Q: What does HSE06 give for monoclinic RuAu5 (C2/m)?
A: The volume of the conventional unit cell is 202.0 Å³ and the number of atoms in the cell is 12.

Q: What does GFN1-xTB (tight binding) give for rhombohedral Al6PAs5 (R3)?
A: The cell volume V (hexagonal axes, Z = 3) is 776.7 Å³.

Task: estimate the r2SCAN result for tetragonal Ta4NiAs (I422).
Answer: unit-cell volume 192.0 Å³, number of atoms in the cell 12 and volume per atom 16.00 Å³

Q: What does HSE06 give for monoclinic MnAlB (P2/m)?
A: The cell volume V is 64.50 Å³ and the number of atoms in the cell is 6.